DFT results

With r2SCAN+U, we obtain for BaIn$_2$CrF$_8$ (P$\bar{1}$) an elastic constant (C11) of 61.1 GPa, an elastic constant (C12) of 43.7 GPa, an elastic constant (C13) of 39.7 GPa, an elastic constant (C22) of 99.2 GPa, an elastic constant (C23) of 24.9 GPa and an elastic constant (C33) of 67.1 GPa.
Calculations on SrPt$_2$Ga$_2$ (P4/nmm) with DFT-r2SCAN (remark: elastically unstable) yield an elastic constant (C11) of 138 GPa, an elastic constant (C12) of 67.8 GPa, an elastic constant (C13) of 102 GPa, an elastic constant (C33) of 135 GPa, an elastic constant (C44) of 35.6 GPa and an elastic constant (C66) of -6.7 GPa.
Calculations on Ti$_5$Pt$_2$C$_3$ (R$\bar{3}$m) with DFT-r2SCAN yield an elastic constant (C11) of 335 GPa, an elastic constant (C12) of 157 GPa, an elastic constant (C13) of 144 GPa, an elastic constant (C33) of 398 GPa, an elastic constant (C44) of 73.1 GPa and an elastic constant (C14) of 2.1 GPa.
With DFT-r2SCAN, we obtain for V$_{12}$MnSi$_3$ (Pmmm) an elastic constant (C44) of 92.6 GPa, an elastic constant (C55) of 98.5 GPa and an elastic constant (C66) of 93.9 GPa.